1. Sb2O3 (Pccn), hole transport: HSE06 with spin–orbit coupling Seebeck coefficient at 300 K (doping 1e+18 per cm³) 498 μV/K, Seebeck coefficient at 300 K (doping 1e+19 per cm³) 303 μV/K, Seebeck coefficient at 300 K (doping 1e+20 per cm³) 131 μV/K, Seebeck coefficient at 300 K (doping 1e+21 per cm³) 52 μV/K
2. delta-Y2Si2O7 (Pnma), hole transport: HSE06 with spin–orbit coupling Seebeck coefficient at 300 K (doping 1e+18 per cm³) 703 μV/K, Seebeck coefficient at 300 K (doping 1e+19 per cm³) 505 μV/K, Seebeck coefficient at 300 K (doping 1e+20 per cm³) 307 μV/K, Seebeck coefficient at 300 K (doping 1e+21 per cm³) 113 μV/K
3. ordered BeTe0.5Se0.5 (I-42d), free carriers (electrons): r2SCAN with spin–orbit coupling Seebeck coefficient at 300 K (doping 1e+18 per cm³) -477 μV/K, Seebeck coefficient at 300 K (doping 1e+19 per cm³) -282 μV/K, Seebeck coefficient at 300 K (doping 1e+20 per cm³) -111 μV/K, Seebeck coefficient at 300 K (doping 1e+21 per cm³) -28 μV/K
4. In2S3 (Cmc2_1), free carriers (electrons): r2SCAN with spin–orbit coupling Seebeck coefficient at 300 K (doping 1e+18 per cm³) -280 μV/K, Seebeck coefficient at 300 K (doping 1e+19 per cm³) -111 μV/K, Seebeck coefficient at 300 K (doping 1e+20 per cm³) -28 μV/K
5. RhTaO4 (I4_1md), free carriers (electrons): r2SCAN with spin–orbit coupling (remark: The undoped crystal's own electrons and holes change the coefficient by 10 μV/K or more up to 10¹⁸ per cm³ at 900 K, and the second set's often at heavier doping and lower temperature too. Those values hang on the gap, and on giving electrons and holes the same relaxation time. r2SCAN usually makes a gap too narrow. HSE06 gives these bands a gap of 2.72 eV) Seebeck coefficient at 300 K (doping 1e+18 per cm³) -656 μV/K, Seebeck coefficient at 300 K (doping 1e+19 per cm³) -458 μV/K, Seebeck coefficient at 300 K (doping 1e+20 per cm³) -263 μV/K, Seebeck coefficient at 300 K (doping 1e+21 per cm³) -97 μV/K
6. AuSbF6 (Fm-3m), electrons: r2SCAN with spin–orbit coupling (remark: The undoped crystal's own electrons and holes change the coefficient by 10 μV/K or more up to 10¹⁹ per cm³ at 600 K and up to 10¹⁹ at 900 K, and the second set's often at heavier doping and lower temperature too. Those values hang on the gap, and on giving electrons and holes the same relaxation time. r2SCAN usually makes a gap too narrow. HSE06 gives these bands a gap of 1.70 eV) Seebeck coefficient at 300 K (doping 1e+18 per cm³) -406 μV/K, Seebeck coefficient at 300 K (doping 1e+19 per cm³) -214 μV/K, Seebeck coefficient at 300 K (doping 1e+20 per cm³) -68 μV/K
7. ScAlWO6 (P-31c), electrons: HSE06 with spin–orbit coupling Seebeck coefficient at 300 K (doping 1e+18 per cm³) -617 μV/K, Seebeck coefficient at 300 K (doping 1e+19 per cm³) -421 μV/K, Seebeck coefficient at 300 K (doping 1e+20 per cm³) -240 μV/K, Seebeck coefficient at 300 K (doping 1e+21 per cm³) -90 μV/K
8. Ba2CaWO6 (I4/m), free carriers (electrons): HSE06 with spin–orbit coupling Seebeck coefficient at 300 K (doping 1e+18 per cm³) -582 μV/K, Seebeck coefficient at 300 K (doping 1e+19 per cm³) -385 μV/K, Seebeck coefficient at 300 K (doping 1e+20 per cm³) -201 μV/K, Seebeck coefficient at 300 K (doping 1e+21 per cm³) -69 μV/K
9. ScInSe2 (R-3m), holes: HSE06 with spin–orbit coupling Seebeck coefficient at 300 K (doping 1e+18 per cm³) 312 μV/K, Seebeck coefficient at 300 K (doping 1e+19 per cm³) 135 μV/K, Seebeck coefficient at 300 K (doping 1e+20 per cm³) 36 μV/K
10. K2Pt (Fm-3m), electrons: HSE06 with spin–orbit coupling Seebeck coefficient at 300 K (doping 1e+18 per cm³) -519 μV/K, Seebeck coefficient at 300 K (doping 1e+19 per cm³) -323 μV/K, Seebeck coefficient at 300 K (doping 1e+20 per cm³) -143 μV/K, Seebeck coefficient at 300 K (doping 1e+21 per cm³) -41 μV/K
11. CdC6O4Cl2·3H2O (C2/c), electrons: r2SCAN with spin–orbit coupling (remark: The undoped crystal's own electrons and holes change the coefficient by 10 μV/K or more up to 10¹⁸ per cm³ at 900 K, and the second set's often at heavier doping and lower temperature too. Those values hang on the gap, and on giving electrons and holes the same relaxation time. r2SCAN usually makes a gap too narrow. HSE06 gives these bands a gap of 2.11 eV; The electrons are so heavy that they may hop rather than move in bands, which the calculation assumes) Seebeck coefficient at 300 K (doping 1e+18 per cm³) -679 μV/K, Seebeck coefficient at 300 K (doping 1e+19 per cm³) -481 μV/K, Seebeck coefficient at 300 K (doping 1e+20 per cm³) -283 μV/K
12. chalcopyrite-type LiPN2, free carriers (electrons): r2SCAN with spin–orbit coupling Seebeck coefficient at 300 K (doping 1e+18 per cm³) -390 μV/K, Seebeck coefficient at 300 K (doping 1e+19 per cm³) -201 μV/K, Seebeck coefficient at 300 K (doping 1e+20 per cm³) -62 μV/K
13. Zn4P6ON12 (I-43m), holes: r2SCAN with spin–orbit coupling Seebeck coefficient at 300 K (doping 1e+18 per cm³) 742 μV/K, Seebeck coefficient at 300 K (doping 1e+19 per cm³) 544 μV/K, Seebeck coefficient at 300 K (doping 1e+20 per cm³) 346 μV/K, Seebeck coefficient at 300 K (doping 1e+21 per cm³) 151 μV/K
14. BeZnGe2As4 (I-4), free carriers (electrons): r2SCAN with spin–orbit coupling (remark: The undoped crystal's own electrons and holes change the coefficient by 10 μV/K or more up to 10¹⁸ per cm³ at 900 K, and the second set's often at heavier doping and lower temperature too. Those values hang on the gap, and on giving electrons and holes the same relaxation time. r2SCAN usually makes a gap too narrow. HSE06 gives these bands a gap of 1.20 eV) Seebeck coefficient at 300 K (doping 1e+18 per cm³) -369 μV/K, Seebeck coefficient at 300 K (doping 1e+19 per cm³) -186 μV/K, Seebeck coefficient at 300 K (doping 1e+20 per cm³) -82 μV/K, Seebeck coefficient at 300 K (doping 1e+21 per cm³) -50 μV/K
15. SrSnF6 (Fm-3m), hole transport: HSE06 with spin–orbit coupling (remark: The holes are so heavy that they may hop rather than move in bands, which the calculation assumes) Seebeck coefficient at 300 K (doping 1e+18 per cm³) 848 μV/K, Seebeck coefficient at 300 K (doping 1e+19 per cm³) 650 μV/K, Seebeck coefficient at 300 K (doping 1e+20 per cm³) 452 μV/K, Seebeck coefficient at 300 K (doping 1e+21 per cm³) 253 μV/K
16. Er3AlC (Pm-3m), electrons: r2SCAN with spin–orbit coupling (remark: The undoped crystal's own electrons and holes change the coefficient by 10 μV/K or more up to 10²⁰ per cm³ at 300 K, up to 10²⁰ at 600 K and up to 10²¹ at 900 K, and the second set's often at heavier doping and lower temperature too. Those values hang on the overlap, and on giving electrons and holes the same relaxation time. r2SCAN can close a real gap. In the DFT code and without spin-orbit coupling, HSE06 gives these bands no gap) Seebeck coefficient at 300 K (doping 1e+18 per cm³) -34 μV/K, Seebeck coefficient at 300 K (doping 1e+19 per cm³) -35 μV/K, Seebeck coefficient at 300 K (doping 1e+20 per cm³) -44 μV/K, Seebeck coefficient at 300 K (doping 1e+21 per cm³) -32 μV/K